At the DFT-r2SCAN level, trigonal Mn₁₉Pb₄As₁₀ (P3̄m1) shows a unit cell volume (Z = 1) of 635.6 Å³.
According to PET-MAD-S 1.6 (machine-learned potential), cubic Li₃WF₆ (Fm3̄m) has a unit cell volume (Z = 4) of 483.6 Å³.
At the OFR2 level, niggliite (PtSn) shows a unit cell volume of 80.18 Å³ and a number of formula units Z of 2.
According to DFT-r2SCAN, orthorhombic CdAlSbS (Pna2₁) has a unit cell volume of 431.2 Å³ and a number of formula units Z of 4.
According to DFT-PBE, tetragonal EuNi₂As₂ (I4/mmm) has a cell volume V of 171.2 Å³ and a number of formula units Z of 2.
According to DFT-r2SCAN, rhombohedral Ba₄SI₃ (R3̄m) has a unit-cell volume (hexagonal axes) of 956.9 Å³ and a number of atoms in the cell of 24.
According to DFT-r2SCAN, tetragonal BaAu₂Ga₂ (I4/mmm) has a unit-cell volume (Z = 2) of 231.9 Å³.
At the DFT-PBEsol level, tetragonal Pt₄Ag₃Sn (I4/mmm) shows a unit cell volume of 257.0 Å³, a number of atoms in the cell of 16 and a volume per atom of 16.06 Å³.